DFT results

According to G₀W₀@r²SCAN, V<sub>3</sub>B<sub>2</sub>O<sub>6</sub> (space group Pnnm, orthorhombic) (start: r²SCAN) has a G₀W₀(r²SCAN) bandgap of 3.40 eV, a G0W0/r2SCAN lowest spin-allowed direct bandgap of 3.47 eV, a spin splitting of the conduction band edge (r2SCAN+G0W0) of 0.00 eV and a VBM spin splitting from G0W0 with an r2SCAN starting point of 0.00 eV.
According to G₀W₀@r²SCAN, CrFeNiO<sub>4</sub> (space group Imma, orthorhombic) (start: r²SCAN) has a G₀W₀(r²SCAN) bandgap of 2.23 eV, a G0W0/r2SCAN lowest spin-allowed direct bandgap of 2.33 eV, a spin splitting of the conduction band edge (r2SCAN+G0W0) of 1.16 eV and a VBM spin splitting from G0W0 with an r2SCAN starting point of 0.30 eV.